Simulation summary

Calculations on Ac4 I1 Ir2 (R-3m) with r2SCAN+D4 yield a shear modulus of 17 GPa and a Young's modulus of 43 GPa.

With DFT-r2SCAN, we obtain for VPt6Al (P4/mmm) a calculated band gap with spin-orbit coupling of 0.00 eV.